Q: What does r²SCAN give for HfNa$_2$Ge$_2$O$_7$ in #2?
A: The cell volume V is 319.7 Å³ and the number of atoms in the cell is 24.

Q: What does r²SCAN give for AlPd$_4$Ca$_2$Si$_3$ in #115?
A: The cell volume is 176.9 Å³, the number of atoms in the cell is 10 and the volume per atom is 17.69 Å³.

Task: estimate the GGA-PBE result for RuZrC in #189.
Answer: volume of the conventional unit cell (Z = 3) 114.7 Å³ and volume per atom 12.74 Å³

Task: estimate the GGA-PBEsol result for Ga$_2$S$_2$Te in #109.
Answer: conventional cell volume (20 atoms) 508.8 Å³

Task: estimate the r2SCAN+rVV10 result for Ca3EuSe2S2 in I4/mmm.
Answer: cell volume V 399.4 Å³ and number of atoms in the cell 16

Q: What does r²SCAN give for γ-CuI?
A: The unit-cell volume (8 atoms) is 218.5 Å³ and the volume per atom is 27.31 Å³.

Q: What does r2SCAN+rVV10 give for Tl4As in P4/nbm?
A: The unit-cell volume (Z = 2) is 296.0 Å³.

Q: What does MACE-MPA-0 (machine-learned potential) give for Ta$_2$FeGaO$_8$ in #8?
A: The cell volume V (24 atoms) is 314.0 Å³ and the volume per atom is 13.08 Å³.

Q: What does r2SCAN+D4 give for Y$_2$GeBr$_2$ in #166?
A: The cell volume V (hexagonal axes, 15 atoms) is 436.9 Å³.

Task: estimate the r2SCAN+D4 result for AgICl4 in I4/mcm.
Answer: conventional cell volume (Z = 4) 627.1 Å³

Task: estimate the PET-OMAD-S (machine-learned potential) result for Y$_4$SeS$_3$ in #65.
Answer: unit cell volume 335.4 Å³, number of atoms in the cell 16 and volume per atom 20.96 Å³

Q: What does optB88-vdW give for CaYSe2 in P4/mmm?
A: The unit cell volume (4 atoms) is 99.18 Å³ and the volume per atom is 24.79 Å³.

Task: estimate the GGA-PBEsol result for GaCuSSe in #9.
Answer: volume of the unit cell (Z = 4) 321.3 Å³

Q: What does r2SCAN+rVV10 give for Mg3ZnTe4 in P-43m?
A: The conventional cell volume is 256.3 Å³ and the number of formula units Z is 1.

Task: estimate the r2SCAN+D3(BJ)+SOC result for In$_4$RhLa$_2$Ge$_2$ in #139.
Answer: volume of the unit cell (Z = 2) 430.8 Å³ and volume per atom 23.94 Å³

Q: What does PET-OMAD-S+D3(BJ) (machine-learned potential) give for Sb2Te3 in Cm?
A: The unit cell volume is 300.8 Å³ and the number of atoms in the cell is 10.

Q: What does Tersoff (force field) give for zinc-blende SiC?
A: The volume of the unit cell (8 atoms) is 80.68 Å³.

Q: What does r²SCAN give for Er2RhB6 in Pbam, No. 55?
A: The cell volume V (36 atoms) is 377.3 Å³.

Q: What does RPBE give for Na2TaNbO6 in P4/mmm?
A: The unit-cell volume is 127.8 Å³, the number of atoms in the cell is 10 and the volume per atom is 12.78 Å³.

Q: What does r²SCAN give for Al$_2$CuPtNi$_2$Ti$_2$ in #115?
A: The unit-cell volume (Z = 1) is 107.4 Å³ and the volume per atom is 13.42 Å³.

Q: What does GGA-PBEsol give for Ge$_2$SnS$_2$Te in #139?
A: The conventional cell volume (12 atoms) is 285.3 Å³.

Task: estimate the r²SCAN result for In$_3$Cr$_2$NbHf$_6$ in #65.
Answer: cell volume (24 atoms) 471.0 Å³ and volume per atom 19.63 Å³

Task: estimate the GGA-PBEsol result for Sc3AlN4 in P4/mmm.
Answer: conventional cell volume 84.40 Å³ and number of formula units Z 1

Q: What does r²SCAN give for GaMn$_8$CsGeSe$_4$ in #123?
A: The unit-cell volume (15 atoms) is 378.2 Å³ and the volume per atom is 25.21 Å³.

Q: What does r2SCAN+U give for Cu$_2$Ag$_2$F$_7$ in #8?
A: The unit cell volume (Z = 2) is 300.7 Å³.

Q: What does PET-MAD-S 1.6 (machine-learned potential) give for TaNbSiGe in #47?
A: The conventional cell volume is 65.62 Å³ and the number of formula units Z is 1.

Task: estimate the r²SCAN result for SmLiS$_2$ in #186.
Answer: volume of the conventional unit cell (8 atoms) 174.2 Å³ and volume per atom 21.78 Å³

Task: estimate the r²SCAN result for Rh$_6$SrB$_4$ in #191.
Answer: unit-cell volume (Z = 1) 154.7 Å³ and volume per atom 14.06 Å³

Task: estimate the PET-MAD-S 1.6 (machine-learned potential) result for η-Sn$_4$Au in #68.
Answer: unit cell volume (Z = 4) 511.7 Å³ and volume per atom 25.58 Å³

Task: estimate the SevenNet-l3i5 (machine-learned potential) result for LiFe2Tl in P63/mmc.
Answer: unit cell volume (8 atoms) 120.7 Å³

Task: estimate the GGA-PBEsol result for GeSi$_3$ in #31.
Answer: conventional cell volume 165.1 Å³, number of formula units Z 2 and volume per atom 20.64 Å³

Task: estimate the r2SCAN+rVV10 result for BeLi$_2$F$_4$ in #121.
Answer: unit cell volume (14 atoms) 147.0 Å³ and volume per atom 10.50 Å³